Simulation summary

chalcopyrite MgSiP2 [I-42d], at 300 K by r2SCAN -> lattice thermal conductivity (κl) along [100] 27 W m⁻¹ K⁻¹, b-axis lattice thermal conductivity 27 W m⁻¹ K⁻¹, lattice thermal conductivity along the c axis 26 W m⁻¹ K⁻¹
Ir3Si4 [Pnma], temperature: 300 K by r2SCAN (remark: metallic, and in good metals electrons carry most of the heat; the lattice part leaves out scattering by electrons, so may be too high) -> lattice thermal conductivity (κl) along [100] 7.7 W m⁻¹ K⁻¹, b-axis lattice thermal conductivity 9.6 W m⁻¹ K⁻¹, lattice thermal conductivity along the c axis 8.3 W m⁻¹ K⁻¹
MgCrBO4 [Pnma], temperature: 300 K by r2SCAN+U -> lattice thermal conductivity (κl) along [100] 12 W m⁻¹ K⁻¹, b-axis lattice thermal conductivity 26 W m⁻¹ K⁻¹, lattice thermal conductivity along the c axis 28 W m⁻¹ K⁻¹
Cu2CdSnSe3S [Cm], temperature: 300 K by r2SCAN -> lattice thermal conductivity (κl) along [100] 5.4 W m⁻¹ K⁻¹, b-axis lattice thermal conductivity 4.8 W m⁻¹ K⁻¹, lattice thermal conductivity along the c axis 4.9 W m⁻¹ K⁻¹
Ba2CuO3 [Immm], temperature: 600 K by r2SCAN -> lattice thermal conductivity κL 2.7 W m⁻¹ K⁻¹, kL (no isotope scattering) 2.7 W m⁻¹ K⁻¹, phonon thermal conductivity κph in grains of size 100 nm 2.1 W m⁻¹ K⁻¹, phononic thermal diffusivity 1.2 mm²/s, heat capacity at constant volume (Cv) 2.36 MJ/(m³ K), anharmonic phonon line width in % of frequency (heat-capacity-weighted average) 7.2
wurtz-stannite Ag2CdGeS4, temperature: 300 K by r2SCAN -> lattice thermal conductivity (κl) along [100] 0.90 W m⁻¹ K⁻¹, b-axis lattice thermal conductivity 0.60 W m⁻¹ K⁻¹, lattice thermal conductivity along the c axis 0.72 W m⁻¹ K⁻¹
ZnSnF6 [R-3], temperature: 300 K by r2SCAN -> lattice thermal conductivity (κl) along [100] 4.5 W m⁻¹ K⁻¹, b-axis lattice thermal conductivity 4.5 W m⁻¹ K⁻¹, lattice thermal conductivity along the c axis 6.7 W m⁻¹ K⁻¹
ScGaO3 [P6_3cm], temperature: 300 K by r2SCAN -> lattice thermal conductivity (κl) along [100] 13 W m⁻¹ K⁻¹, b-axis lattice thermal conductivity 13 W m⁻¹ K⁻¹, lattice thermal conductivity along the c axis 13 W m⁻¹ K⁻¹
MAB phase Mn2AlB2, temperature: 300 K by r2SCAN (remark: metallic, and in good metals electrons carry most of the heat; the lattice part leaves out scattering by electrons, so may be too high) -> lattice thermal conductivity κL 35 W m⁻¹ K⁻¹, kL (no isotope scattering) 35 W m⁻¹ K⁻¹, phonon thermal conductivity κph in grains of size 100 nm 21 W m⁻¹ K⁻¹, phononic thermal diffusivity 11 mm²/s, heat capacity at constant volume (Cv) 3.19 MJ/(m³ K), anharmonic phonon line width in % of frequency (heat-capacity-weighted average) 0.56
betaII-Li2ZnSiO4, temperature: 600 K by r2SCAN -> lattice thermal conductivity κL 6.7 W m⁻¹ K⁻¹, kL (no isotope scattering) 6.8 W m⁻¹ K⁻¹, phonon thermal conductivity κph in grains of size 100 nm 4.6 W m⁻¹ K⁻¹, phononic thermal diffusivity 1.8 mm²/s, heat capacity at constant volume (Cv) 3.66 MJ/(m³ K), anharmonic phonon line width in % of frequency (heat-capacity-weighted average) 2.9
BaCaAl4O8 [Imm2], temperature: 300 K by r2SCAN -> lattice thermal conductivity κL 4.3 W m⁻¹ K⁻¹, kL (no isotope scattering) 4.3 W m⁻¹ K⁻¹, phonon thermal conductivity κph in grains of size 100 nm 3.3 W m⁻¹ K⁻¹, phononic thermal diffusivity 2.0 mm²/s, heat capacity at constant volume (Cv) 2.19 MJ/(m³ K), anharmonic phonon line width in % of frequency (heat-capacity-weighted average) 1.6
Ca2NiMnO6 [P312], temperature: 300 K by r2SCAN+U -> lattice thermal conductivity κL 17 W m⁻¹ K⁻¹, kL (no isotope scattering) 17 W m⁻¹ K⁻¹, phonon thermal conductivity κph in grains of size 100 nm 11 W m⁻¹ K⁻¹, phononic thermal diffusivity 6.7 mm²/s, heat capacity at constant volume (Cv) 2.47 MJ/(m³ K), anharmonic phonon line width in % of frequency (heat-capacity-weighted average) 1.3
YSc3S6 [P21/m], at 600 K by r2SCAN -> lattice thermal conductivity (κl) along [100] 1.1 W m⁻¹ K⁻¹, b-axis lattice thermal conductivity 2.4 W m⁻¹ K⁻¹, lattice thermal conductivity along the c axis 1.6 W m⁻¹ K⁻¹
K2PdSe2 [Immm], temperature: 300 K by r2SCAN+rVV10 -> lattice thermal conductivity κL 2.9 W m⁻¹ K⁻¹, kL (no isotope scattering) 2.9 W m⁻¹ K⁻¹, phonon thermal conductivity κph in grains of size 100 nm 2.1 W m⁻¹ K⁻¹, phononic thermal diffusivity 1.9 mm²/s, heat capacity at constant volume (Cv) 1.51 MJ/(m³ K), anharmonic phonon line width in % of frequency (heat-capacity-weighted average) 2.2
Sc2Te3 [Fddd], at 300 K by r2SCAN+rVV10 -> lattice thermal conductivity κL 3.5 W m⁻¹ K⁻¹, kL (no isotope scattering) 3.5 W m⁻¹ K⁻¹, phonon thermal conductivity κph in grains of size 100 nm 2.0 W m⁻¹ K⁻¹, phononic thermal diffusivity 2.6 mm²/s, heat capacity at constant volume (Cv) 1.34 MJ/(m³ K), anharmonic phonon line width in % of frequency (heat-capacity-weighted average) 1.6
Sb2O5 [C2/c], temperature: 300 K by r2SCAN -> lattice thermal conductivity κL 17 W m⁻¹ K⁻¹, kL (no isotope scattering) 17 W m⁻¹ K⁻¹, phonon thermal conductivity κph in grains of size 100 nm 9.4 W m⁻¹ K⁻¹, phononic thermal diffusivity 6.5 mm²/s, heat capacity at constant volume (Cv) 2.60 MJ/(m³ K), anharmonic phonon line width in % of frequency (heat-capacity-weighted average) 1.1